First-principles data

Compound  Symmetry  Functional  Result
TiNiSi-type LaPtSn  Pnma  r2SCAN  % change in a per 1% change in cell volume 0.45; per cent change in b-axis length for a unit-cell volume change of 1 per cent 0.32; percent change in lattice parameter c per 1% change in volume 0.24
Ba2Mn2OSe2F2  I4/mmm  r2SCAN  % change in a per 1% change in cell volume 0.20; percent change in lattice parameter c per 1% change in volume 0.60
tetragonal NiZn  -  r2SCAN  % change in a per 1% change in cell volume 0.32; percent change in lattice parameter c per 1% change in volume 0.36
ZrPtAl  P-62m  r2SCAN  % change in a per 1% change in cell volume 0.40; percent change in lattice parameter c per 1% change in volume 0.20